Computed values

compound  symmetry  functional  remark  result
LuTl  Pm-3m  DFT-r2SCAN  -  net magnetic moment 0.00 μB per formula unit
hexagonal PtLi2Si  P63/mmc  DFT-r2SCAN  -  magnetic moment per formula unit 0.00 μB
orthorhombic Ni2Co2FeMn3  C222  DFT-r2SCAN  doubtful: it relaxed to a cell whose proportions differ from the given one's by over 8%; another spin order may be lower  net moment per formula unit 18.44 μB
SiB2O5  P3121  DFT-r2SCAN  -  total magnetization per formula unit 0.00 Bohr magnetons
tetragonal MnAcSi  I41md  DFT-r2SCAN  -  total magnetization per formula unit 0.00 Bohr magnetons
LiBO2  Ima2  DFT-HSE06  -  total magnetic moment 0.00 μB per formula unit
orthorhombic InHgBa3  Cmcm  r2SCAN+rVV10  -  magnetic moment 0.00 μB per formula unit
tetragonal LiCaMg4Cr4Si5O24As  I-4c2  r2SCAN+U  -  net magnetisation 0.00 μB per formula unit
tetragonal TaHfC2  I41/amd  DFT-r2SCAN  -  net magnetic moment 0.00 μB/formula unit
tetragonal MnMg3N2O  P4/mmm  rVV10  another spin order may be lower  magnetic moment 2.76 μB per formula unit
rhombohedral InZr2C  R-3m  DFT-r2SCAN  -  magnetic moment per formula unit 0.00 μB
Ni(N2H5)2(SO4)2  P-1  r2SCAN+U+rVV10  -  net moment 0.00 μB/formula unit
hexagonal NbSeS  P63mc  r2SCAN+rVV10  -  magnetic moment 0.00 μB per formula unit
Co5RhIr6  Immm  DFT-r2SCAN  -  net moment 0.00 μB/formula unit
Na4CrO5  I4  DFT-r2SCAN  -  net moment per formula unit 0.00 μB
Sr9Ag2Cd4O14  C2/m  DFT-HSE06  -  total spin moment per formula unit 0.00 μB